Simulation summary

crystal, space group, theory, result
tetragonal V7Zn, I4/mmm, SG4, volume of the unit cell 210.1 Å³; number of formula units Z 2
monoclinic CsCu4Se4, P2_1/m, r²SCAN+rVV10, volume of the unit cell (18 atoms) 453.2 Å³; volume per atom 25.18 Å³
monoclinic ordered In2Te0.5S0.5, C2/m, BLYP, volume of the unit cell (24 atoms) 866.7 Å³
Y3Ga4AlN8, C222, SevenNet-l3i5+D3(BJ) (machine-learned potential), volume of the unit cell 367.9 Å³; number of formula units Z 2
tetragonal Al2CTe, I-42d, r²SCAN+rVV10, volume of the unit cell (Z = 4) 296.6 Å³
cubic lanthanum oxide, -, revPBE+D3, volume of the unit cell 1460 Å³; number of formula units Z 16
rhombohedral NiRuAl5, R3m, PBEsol, volume of the unit cell (hexagonal axes) 302.9 Å³; number of atoms in the cell 21
monoclinic InGaSTe2, Cc, LDA, volume of the unit cell (Z = 4) 589.5 Å³
LaYO3, P3m1, r²SCAN, volume of the unit cell (5 atoms) 74.92 Å³
trigonal RuIr2Si2, P-3m1, optB88-vdW, volume of the unit cell (Z = 1) 72.86 Å³
hexagonal SnCo3Ge2, P6/mmm, LDA, volume of the unit cell 83.19 Å³; number of atoms in the cell 6; volume per atom 13.87 Å³
wurtzite cadmium sulfide, P6_3mc, SevenNet-0 (machine-learned potential), volume of the unit cell 105.1 Å³; number of formula units Z 2
Ca3LaTaAl3O12, Amm2, vdW-DF-C09, volume of the unit cell (40 atoms) 442.6 Å³
orthorhombic Mg5Hg2SeTe6, Imm2, PET-MAD-S 1.6+D3(BJ) (machine-learned potential), volume of the unit cell (Z = 2) 908.4 Å³
monoclinic Y4In, C2/m, r²SCAN, volume of the unit cell (Z = 4) 599.2 Å³
orthorhombic Fe6Al5Ge, Cmmm, PET-OMat-S (machine-learned potential), volume of the unit cell (Z = 2) 284.5 Å³; volume per atom 11.85 Å³